First-principles data

1. Mg2Cd in C2/c: r2SCAN meta-GGA cell volume 256.6 Å³, number of atoms in the cell 12
2. magnesium acetylide in C2/m, No. 12: PET-OMAD-S (machine-learned potential) cell volume (Z = 4) 142.6 Å³
3. ZnPdBa in P6$_3$/mmc, No. 194: r2SCAN meta-GGA cell volume (Z = 2) 159.8 Å³
4. TiInMnSe$_3$ in P2$_1$/m, No. 11: r2SCAN meta-GGA cell volume (Z = 2) 280.8 Å³, volume per atom 23.40 Å³
5. Mo$_3$WSe$_8$ in Pmm2, No. 25: optB88-vdW cell volume 257.1 Å³, number of formula units Z 1, volume per atom 21.43 Å³
6. Zr6PdSi2 in P-62m: rSCAN cell volume 179.0 Å³, number of formula units Z 1
7. Sn$_3$ZnPd$_4$Ba$_2$ in P$\bar{4}$m2, No. 115: r2SCAN meta-GGA cell volume 237.9 Å³, number of atoms in the cell 10, volume per atom 23.79 Å³
8. HfZr2TiN4 in Pmm2: PET-OMat-S (machine-learned potential) cell volume 91.48 Å³, number of formula units Z 1
9. MgSnSe2 in P4mm: rev-vdW-DF2 cell volume (Z = 1) 109.3 Å³, volume per atom 27.32 Å³
10. divanadium hydride in C222, No. 21: SOGGA cell volume 56.76 Å³, number of formula units Z 2
11. AuIrBa$_2$Ge in P4/nmm, No. 129: DFT (PBEsol) cell volume (Z = 2) 299.6 Å³
12. Co$_8$MoW$_2$Ti in P3m1, No. 156: r2SCAN meta-GGA cell volume (Z = 1) 147.3 Å³